DFT results

At the OFR2 level, Ga$_{3}$Fe$_{5}$N in I4mm (remark: another spin order may be lower) shows a magnetic moment of 3.58 μB/formula unit. According to r2SCAN meta-GGA, BiVO$_{4}$ in Cmce has a magnetic moment of 0.00 μB/formula unit. According to HSE06 hybrid DFT, CrMn$_{2}$Pt in Fm$\bar{3}$m (remark: another spin order may be lower) has a magnetic moment of 12.88 μB/formula unit. At the r2SCAN meta-GGA level, SmGaSb$_{2}$ in C222$_{1}$ (remark: 4f moments left out) shows a magnetic moment of 0.00 μB/formula unit.